Calculated properties

Pd3Nb in No. 194
functional: DFT-r2SCAN
C_abs/V of a small sphere in water (400–700 nm): 7.6 μm²/μm³
C_abs/V of a small sphere in water (700–1350 nm): 2.5 μm²/μm³